Simulation summary

PbSnSSe (R3m) by optB88-vdW → cell volume V (hexagonal axes) 342.2 Å³, number of atoms in the cell 12